Calculated properties

When BiCoSnO5 (C2/c) is calculated with HSE06, the size of the largest magnetic moment inside any cobalt atomic sphere is 2.90 μB and the size of the largest magnetic moment inside any oxygen atomic sphere is 0.20 μB.
When TiAlCa<sub>2</sub>O<sub>5</sub> (Cc) is calculated with HSE06, the size of the largest magnetic moment inside any titanium atomic sphere is 0.66 μB.
We ran HSE06 on Mn<sub>2</sub>PbRb<sub>3</sub>Br<sub>9</sub> (P-3m1) and found that its size of the largest magnetic moment inside any manganese atomic sphere is 4.51 μB.
When VTl<sub>2</sub>I<sub>2</sub>Br<sub>4</sub> (Immm) is calculated with HSE06, the size of the largest magnetic moment inside any vanadium atomic sphere is 1.06 μB.
We ran HSE06 on SrInB<sub>2</sub>O<sub>6</sub> (R-3) and found that its size of the largest magnetic moment inside any oxygen atomic sphere is 0.12 μB.